| compound | symmetry | theory | colour CIELAB (L*) | colour CIELAB (a*) | colour CIELAB (b*) | colour CIELAB (C*) |
|---|---|---|---|---|---|---|
| Y$_{3}$Sc$_{4}$Ir$_{4}$ | Immm, No. 71 | r2SCAN | 73 | 3 | 1 | 3 |